At the PET-MAD-S 1.6+D3(BJ) (machine-learned potential) level, AgBSe2 [I-42d] shows a unit-cell volume of 300.3 Å³ and a number of atoms in the cell of 16.

At the r2SCAN+rVV10 level, face-centered cubic Au shows a unit-cell volume (4 atoms) of 69.43 Å³.

At the GGA-PBEsol level, AgAl9CuIr [P4mm] shows a unit-cell volume of 181.8 Å³ and a number of formula units Z of 1.

According to r2SCAN+U+rVV10, MnZrF6·5H2O [C2] has a unit-cell volume (92 atoms) of 848.2 Å³.

At the r2SCAN meta-GGA level, Hg2S4TeZn3 [R3m] shows a unit-cell volume (hexagonal axes) of 708.9 Å³, a number of formula units Z of 3 and a volume per atom of 23.63 Å³.

At the GGA-PBE level, ErO4V [I-4m2] shows a unit-cell volume of 162.7 Å³, a number of atoms in the cell of 12 and a volume per atom of 13.56 Å³.

At the GGA-PBEsol level, Co2RuSi2 [R3m] shows a unit-cell volume (hexagonal axes, Z = 3) of 170.5 Å³.

According to r2SCAN meta-GGA, Ni2Sc3Ti [P4/mmm] has a unit-cell volume (Z = 1) of 103.8 Å³ and a volume per atom of 17.30 Å³.

At the r2SCAN meta-GGA level, F6KTa [P4_2/mcm] shows a unit-cell volume (Z = 2) of 268.1 Å³.

At the rigid-ion Morse (force field) level, MnNiO6Ti2 [R3] (remark: not the ground state) shows a unit-cell volume (hexagonal axes, Z = 3) of 323.7 Å³.

At the r2SCAN meta-GGA level, CuGeLa3O7 [P6_3] shows a unit-cell volume of 337.7 Å³ and a number of atoms in the cell of 24.

At the r2SCAN meta-GGA level, CoLu [Pm-3m] shows a unit-cell volume (Z = 1) of 35.00 Å³.

At the r2SCAN meta-GGA level, double perovskite Ba2O6SbSm shows a unit-cell volume (Z = 4) of 623.6 Å³.

At the HSE06 hybrid DFT level, NaO2Y [R3m] shows a unit-cell volume (hexagonal axes, Z = 9) of 502.2 Å³.

At the PBE+D3 level, Ba4NaO12Sb3 [Im-3m] shows a unit-cell volume of 577.6 Å³ and a number of formula units Z of 2.

According to r2SCANh, Hg5S12Zn7 [C2] has a unit-cell volume of 1052 Å³ and a number of atoms in the cell of 48.

According to MS0, Zn2NF [I41/amd] has a unit-cell volume (16 atoms) of 179.6 Å³.

At the r2SCAN meta-GGA level, O7P2Y [Pa-3] shows a unit-cell volume of 688.8 Å³, a number of atoms in the cell of 40 and a volume per atom of 17.22 Å³.

At the DFT-LDA level, CdSe [P63/mmc] shows a unit-cell volume of 102.8 Å³ and a number of atoms in the cell of 4.

According to r2SCAN meta-GGA, BaZrO3 [I4/mcm] has a unit-cell volume (Z = 4) of 297.6 Å³.

According to SevenNet-0 (machine-learned potential), CsHI2 [I4/mcm] has a unit-cell volume (16 atoms) of 732.9 Å³.

According to GGA-PBEsol, GaIn2P3 [Imm2] has a unit-cell volume (12 atoms) of 282.1 Å³.

According to r2SCAN meta-GGA, ordered LaAl1.5In0.5 [Pmm2] has a unit-cell volume of 152.6 Å³, a number of atoms in the cell of 6 and a volume per atom of 25.43 Å³.

According to PBE0, Pb4Cd2Te5Se [C2/m] has a unit-cell volume (24 atoms) of 759.4 Å³.